Calculated properties

* hexagonal La3Pd3Au2 [P-62m]: r²SCAN unit-cell volume 188.7 Å³, number of atoms in the cell 8
* tetragonal NbCu3 [I4/mmm]: LDA unit cell volume (8 atoms) 100.3 Å³
* tetragonal TiGeO4 [I-4]: MACE-MPA-0 (machine-learned potential) cell volume V 248.8 Å³, number of formula units Z 2
* Au [Fm-3m]: EAM (force field) volume of the unit cell 71.63 Å³, number of atoms in the cell 4
* tetragonal Ni4BiSn2Sb [I4/mmm]: r²SCAN unit-cell volume (16 atoms) 292.4 Å³
* tetragonal Cd2STe [P4/mmm]: r²SCAN volume of the conventional unit cell 97.99 Å³, number of formula units Z 1
* trigonal ordered In0.5Al0.5As0.5Sb0.5 [P3m1]: SevenNet-l3i5 (machine-learned potential) cell volume V (4 atoms) 119.6 Å³
* CaNiAgGe [P4/nmm]: GGA-PBEsol volume of the conventional unit cell (8 atoms) 152.8 Å³
* monoclinic Ti2Ni3 [C2/m]: r²SCAN volume of the unit cell 125.2 Å³, number of atoms in the cell 10
* tetragonal LiMgIr8Zn2Ga4 [I4/mmm]: MACE-MPA-0 (machine-learned potential) unit cell volume 445.4 Å³, number of atoms in the cell 32
* hexagonal Sc6IrTeSe [P-62c]: BEEF-vdW cell volume 384.9 Å³, number of atoms in the cell 18
* Li3Cr2SbO6 [C2/m]: PBE+U unit cell volume (24 atoms) 253.7 Å³, volume per atom 10.57 Å³
* monoclinic Ba2Ni2Si3Ge [Pm]: GGA-PBEsol volume of the conventional unit cell 159.1 Å³, number of formula units Z 1
* tetragonal HfScAg8 [P4/m]: WC cell volume V 172.7 Å³, number of atoms in the cell 10
* orthorhombic cesium hydride [Cmcm]: r2SCAN+rVV10 conventional cell volume (8 atoms) 225.4 Å³
* trigonal Sn4TiSSe9 [P3m1]: rVV10 unit-cell volume (15 atoms) 389.3 Å³